- LuNiO3 (Cmc2_1): r2SCAN meta-GGA shear modulus 72 GPa, Young's modulus 189 GPa
- Zr2TaNi (P4/mmm): r2SCAN meta-GGA states at the Fermi level per eV per atom of its element (Zr 4d) 0.76, states at the Fermi level per eV per atom of its element (Ta 5d) 0.58, states at the Fermi level per eV per atom of its element (Ni 3d) 0.34
- Ta2W2Cu (I4/mmm): MACE-MPA-0 (machine-learned potential) volume 16.3 Å³ per atom
- Bi2OS2 (P4/nmm), electrons in the conduction band: HSE06 + SOC Seebeck coefficient at 300 K (doping 1e+18 per cm³) -470 μV/K, Seebeck coefficient at 300 K (doping 1e+19 per cm³) -272 μV/K, Seebeck coefficient at 300 K (doping 1e+20 per cm³) -89 μV/K, Seebeck coefficient at 300 K (doping 1e+21 per cm³) -19 μV/K